First-principles data

Fe3Se4 in C2/m
functional: DFT (r2SCAN)
total magnetic moment: 0.00 μB/formula unit

H3OCl in No. 160
functional: DFT (PBE)
total magnetic moment: 0.00 μB/formula unit

CuZrSi in No. 194
functional: DFT (PBEsol)
total magnetic moment: 0.00 μB/formula unit

FeNi4Al in C2/m
functional: DFT (LDA)
remark: other calculations of this phase find no net moment
total magnetic moment: 3.61 μB/formula unit

CrNdSrO4 in No. 107
functional: hybrid DFT (HSE06)
remark: 4f moments left out
total magnetic moment: 0.00 μB/formula unit

Mo2ZrO7 in No. 14
functional: r2SCAN+rVV10
total magnetic moment: 0.00 μB/formula unit

In5NaSe4S4 in No. 216
functional: r2SCAN+rVV10
total magnetic moment: 0.00 μB/formula unit

ReTl2I2Cl4 in No. 12
functional: r2SCAN+rVV10
total magnetic moment: 0.00 μB/formula unit

In8PtBi8Sr7Ba8O48 in No. 1
functional: B3LYP
total magnetic moment: 0.00 μB/formula unit

NiMo2P in No. 121
functional: DFT (r2SCAN)
total magnetic moment: 0.00 μB/formula unit

GaCo2Zr Heusler alloy
functional: rMS-RPBEl
remark: other calculations of this phase find no net moment
total magnetic moment: 1.00 μB/formula unit

LaBN2 in No. 36
functional: r2SCAN+rVV10
total magnetic moment: 0.00 μB/formula unit

Al2Pt4MnMo in No. 99
functional: MS0
total magnetic moment: 0.00 μB/formula unit

BiPd2Ca5 in No. 140
functional: DFT (r2SCAN)
total magnetic moment: 0.00 μB/formula unit

CoCuP2O7 in No. 1
functional: r2SCAN+U
total magnetic moment: 0.00 μB/formula unit

KRb3Ni2O4 in Amm2
functional: DFT (r2SCAN)
remark: another spin order may be lower
total magnetic moment: 4.0 μB/formula unit

BaMgCl4 in I41/a
functional: r2SCAN+rVV10
total magnetic moment: 0.00 μB/formula unit

NbKN2 in No. 33
functional: hybrid DFT (HSE06)
total magnetic moment: 0.00 μB/formula unit

IrGeAs in No. 14
functional: DFT (r2SCAN)
total magnetic moment: 0.00 μB/formula unit

Nb4Co4Si7 in No. 139
functional: DFT (PBE)
total magnetic moment: 0.00 μB/formula unit

Hf2MgN3F in No. 166
functional: r2SCAN+rVV10
total magnetic moment: 0.00 μB/formula unit

V6SnSi in Pm-3
functional: DFT (PBEsol)
total magnetic moment: 0.00 μB/formula unit

AlTiGe in No. 189
functional: hybrid DFT (HSE06)
remark: another spin order may be lower
total magnetic moment: 0.60 μB/formula unit

layered LiCoO2 in R-3m
functional: r2SCAN+U
total magnetic moment: 0.00 μB/formula unit

SnPd6Hf in No. 123
functional: DFT (r2SCAN)
total magnetic moment: 0.00 μB/formula unit

FePd2O6 in P-31m
functional: DFT (r2SCAN)
remark: other calculations of this phase find no net moment
total magnetic moment: 4.00 μB/formula unit

BaGaSi in P-6m2
functional: DFT (r2SCAN)
total magnetic moment: 0.00 μB/formula unit

Pt3LaB in No. 99
functional: DFT (r2SCAN)
total magnetic moment: 0.00 μB/formula unit

FeLi4As2 in No. 71
functional: DFT (LDA)
remark: another spin order may be lower
total magnetic moment: 2.63 μB/formula unit

TiNBr in No. 129
functional: r2SCAN+rVV10
total magnetic moment: 0.00 μB/formula unit

Pb8Ti7GeO32 in Fmm2
functional: hybrid DFT (HSE06)
total magnetic moment: 0.00 μB/formula unit

Ca4GeSi3N8 in P-4
functional: DFT (r2SCAN)
total magnetic moment: 0.00 μB/formula unit